DFT results

crystal	space group	case	method	remark	result
Zn$_3$Be$_5$Ni$_6$	No. 123	-	PBEsol	-	phonon-limited resistivity along the most conductive direction at 300 K 6.76 μΩ cm; ρ$_{max}$/ρ$_{min}$ over crystal directions 1.00; ρ$_{ph}$(77 K) from Ziman's resistivity formula 0.77 μΩ cm; relative temperature coefficient of the electron-phonon resistivity, d(ln ρ)/dT, at 300 K 0.408 % per K; Drude scattering time τ at 300 K 21.0 fs; PBEsol plasma energy 5.87 eV
InSrBa$_2$C	No. 123	-	MACE-MPA-0 (machine-learned potential)	doubtful: the cell is unstable against strain in DFT	incompressibility 24 GPa
3R-ScAgO$_2$	-	-	r2SCAN	-	per-atom electron population of the occupied Ag(4d) states 9.7; VBM-referenced center of mass of the occupied Ag 4d partial DOS -2.85 eV; per-atom electron population of the occupied Sc(3d) states 1.2; VBM-referenced center of mass of the occupied Sc 3d partial DOS -3.27 eV; per-atom electron population of the occupied O(2p) states 5.0; VBM-referenced center of mass of the occupied O 2p partial DOS -2.92 eV
SnZnAg$_2$TeS$_3$	No. 8	holes in the valence band	r²SCAN with spin–orbit coupling	The undoped crystal's own electrons and holes change the coefficient by 10 μV/K or more up to 10¹⁹ per cm³ at 600 K and up to 10²⁰ at 900 K, and the second set's often at heavier doping and lower temperature too. Those values, of which some even have their sign reversed, hang on the gap, and on giving electrons and holes the same relaxation time. r2SCAN usually makes a gap too narrow. HSE06 gives these bands a gap of 0.89 eV	maximum power factor per unit relaxation time (PF/τ) at 300 K 22 ×10¹⁰ W/(m K² s); maximum power factor per unit relaxation time (PF/τ) at 600 K 41 ×10¹⁰ W/(m K² s); maximum power factor per unit relaxation time (PF/τ) at 900 K 52 ×10¹⁰ W/(m K² s)
AlPdLu	No. 62	-	PBEsol	-	density of states within about 0.4 eV of the Fermi energy 0.473 states/eV per atom
InSc$_2$S$_4$	No. 227	-	r2SCAN	-	interband contribution to ε$_2$ at 3 eV 1.8; interband contribution to ε$_2$ at 5 eV 4.9
ordered TiGe$_{0.75}$Si$_{0.25}$	No. 11	-	r2SCAN	-	colour parameter L* 75; CIELAB a* (+ red, − green) 0.00; b* coordinate in CIELAB colour space 7; C*$_{ab}$ 7
CrSrF$_5$	No. 19	-	r²SCAN+U	-	per-atom electron population of the occupied Cr(3d) states 3.9; VBM-referenced center of mass of the occupied Cr 3d partial DOS -2.05 eV; per-atom electron population of the occupied F(2p) states 5.7; VBM-referenced center of mass of the occupied F 2p partial DOS -3.59 eV
CaIn2O4	Fd-3m	at 300 K	r2SCAN	-	upper cut-off frequency enclosing 50% of the integrated spectral thermal conductivity κ(ω) 50 1/cm; upper cut-off frequency enclosing 90% of the integrated spectral thermal conductivity κ(ω) 132 1/cm
Al$_3$Cu$_2$NiSc$_2$Y	No. 38	-	r2SCAN	-	Ni-site V$_{zz}$ -2.24 ×10²¹ V/m²; asymmetry parameter of the electric field gradient at Ni 0.32; magnitude of C$_Q$(Ni) 8.78 MHz; highest Ni NQR frequency 4.46 MHz; Cu-site V$_{zz}$ 2.30 ×10²¹ V/m²; asymmetry parameter of the electric field gradient at Cu 0.16
MnFeF6	R-3	-	PBEsol	not the ground state; without LO-TO splitting	ω$_{max}$(Γ) 525 1/cm
PaLiNaI$_6$	No. 163	-	r²SCAN+rVV10	-	average partial charge on sodium by Bader partitioning 0.87 e; average partial charge on lithium by Bader partitioning 0.91 e; average partial charge on protactinium by Bader partitioning 2.12 e; average partial charge on iodine by Bader partitioning -0.65 e